Simulation summary

Task: estimate the r2SCAN result for the barium platinum nitride Ba3PtN in Pm-3m.
Answer: cell volume V (5 atoms) 155.1 Å³

Q: What does rev-vdW-DF2 give for Ta3WTe2S6 in Imm2?
A: The cell volume is 503.8 Å³ and the number of formula units Z is 2.